Computed values

compound & system & functional & filled surface-state level above E_v [eV] & mean in-plane tensile surface stress [N/m] \\
\hline
orthorhombic gallium ferrite & (1 0 0) surface plane, top layer 3 O, then Fe2Ga2O3 & r²SCAN+U & 0.33 & 1.9 \\